CH2O2F2·HF in P-1, no. 2 by r²SCAN+rVV10 => volume of the unit cell 159.8 Å³, number of formula units Z 2, volume per atom 8.880 Å³
V5W3 intermetallic in Cmmm, no. 65 by r2SCAN => volume of the unit cell 226.7 Å³, number of atoms in the cell 16
InAlMgO4 (indium aluminum magnesium oxide) in R3m, no. 160 by SevenNet-0 (machine-learned potential) => volume of the unit cell (hexagonal axes, Z = 3) 242.5 Å³
LiTlGe (lithium thallium germanide) in F-43m, no. 216 by vdW-DF-cx => volume of the unit cell (12 atoms) 275.7 Å³
ordered Cd0.5Zn0.5F2 in Cmmm, no. 65 by PBE+U => volume of the unit cell (12 atoms) 167.6 Å³, volume per atom 13.97 Å³
Lu2ScAlO6 in P4/mmm by PBE => volume of the unit cell 113.3 Å³, number of formula units Z 1
ordered LiSe0.5S0.5 in P6_3mc, no. 186 by r2SCAN => volume of the unit cell 142.2 Å³, number of atoms in the cell 8
K2FeSe2 (potassium iron selenide) in Ibam, no. 72 by r²SCAN+rVV10 => volume of the unit cell 566.0 Å³, number of atoms in the cell 20